First-principles data

- antifluorite Ca2Si: evGW0 from r2SCAN smallest direct gap from eigenvalue self-consistent GW0 1.46 eV [experiment: Ca2Si (Pnma): band gap 0.9 eV (298 K)]
- NaSrBrCl2 (P6_3mc, hexagonal): evGW0 from r2SCAN smallest direct gap from eigenvalue self-consistent GW0 7.98 eV
- Ba2MgB6O12 (R-3, rhombohedral): evGW0 from r2SCAN smallest direct gap from eigenvalue self-consistent GW0 9.28 eV
- Ca3PCl3 (Pm-3m, cubic): evGW0 from PBE smallest direct gap from eigenvalue self-consistent GW0 3.98 eV